DFT results

Formula & Space group & Method & Remark & Bulk/shear modulus ratio & Longitudinal wave speed c_L [km/s] & Shear wave velocity [km/s] & Mean sound velocity v_m [km/s] & Debye temperature T_D [K] & Theoretical minimum κ_L [W/(m·K)] \\
\hline
Zr-Pd-Pt compound Zr₄PdPt & Cmmm & DFT (r2SCAN) & metallic, and in good metals electrons carry most of the heat & 2.53 & 4.78 & 2.43 & 2.73 & 299 & 0.73 \\
gallium selenide (Ga₂Se₅) & I4/m & r²SCAN+rVV10 & - & 1.12 & 3.56 & 2.28 & 2.50 & 257 & 0.54 \\
SrPdAuGa2 & P4/nmm & DFT (r2SCAN) & metallic, and in good metals electrons carry most of the heat & 4.28 & 3.57 & 1.51 & 1.70 & 185 & 0.49 \\
Hf-Co-Cu compound HfCoCu & Cmcm & DFT (r2SCAN) & metallic, and in good metals electrons carry most of the heat & 2.78 & 4.70 & 2.32 & 2.60 & 320 & 0.89 \\
Co-Al compound Co₃Al₄ & R3̄m & DFT (r2SCAN) & metallic, and in good metals electrons carry most of the heat & 1.79 & 6.79 & 3.84 & 4.27 & 551 & 1.5 \\
As3 Ga4 Sb1 & P4̄3m & r²SCAN+rVV10 & - & 1.58 & 4.83 & 2.83 & 3.14 & 324 & 0.70 \\
Cu3 Se1 Ta1 Te3 & R3m & r²SCAN+rVV10 & - & 1.54 & 3.24 & 1.91 & 2.11 & 216 & 0.46 \\
lanthanum yttrium manganese silicide (LaYMn₄Si₄) & P4/mmm & DFT (r2SCAN) & metallic, and in good metals electrons carry most of the heat & 1.29 & 5.85 & 3.61 & 3.98 & 455 & 1.1 \\